Simulation summary

Crystal & Space group & System & Theory & Result \\
\hline
Ca6 Hf1 S8 & Fm-3m, no. 225 & at a temperature of 300 K & DFT (r2SCAN) & cubic forces at classical thermal displacements percent of harmonic 18; four phonon percent of heat carrying phonons scattering 6; tunnelling percent of conductivity 6 \\
Bi1 O4 Ru1 & C2/c, no. 15 & - & DFT (r2SCAN) & energy above hull 0.0 meV/atom; cohesive energy 4.52 eV/atom; density 8.35 g/cm³; formation energy with spin-orbit coupling -1.125 eV/atom \\
orthorhombic Ba2ZnAs2(010) grown on cubic ZrO2(111) & - & - & r²SCAN+rVV10 & work of separation 0.755 J/m²; shortest distance across 2.73 Å; interface dipole -1.75 eV \\
Al1 Mn3 Ta2 & P4/mmm, no. 123 & (110)-plane biaxial strain: -1.2% & DFT (r2SCAN) & density of states within about 0.2 eV of the Fermi level 0.786 states/eV per atom; spin polarisation near the Fermi level 14.20 %; largest spin moment on one atom 2.554 μB \\
Co6 Fe1 Ni5 & Immm, no. 71 & - & DFT (r2SCAN) & resistivity times mean free path along worst axis 8.70 ×10⁻¹⁶ Ω m²; spin polarisation of current 74 % \\
Ir5 Pt1 Ti2 & Pbam, no. 55 & - & DFT (r2SCAN) & permittivity at 633 nm (ε1) 24; permittivity at 633 nm (ε2) 40 \\
CdI2-type hafnium diselenide & - & under an applied pressure of 1.5 GPa & PET-OMat-S+D3(BJ) (machine-learned potential) & lowest optical phonon at the zone centre (negative if imaginary) 93.08 cm⁻¹ \\
In2Ti6Si2O(PO4)12 & R-3 & - & DFT (r2SCAN) & bulk over shear modulus 1.60; longitudinal sound speed 6.86 km/s; transverse sound speed 4.01 km/s; mean sound speed 4.45 km/s; Debye temperature 561 K; minimum lattice thermal conductivity 1.5 W/(m K) \\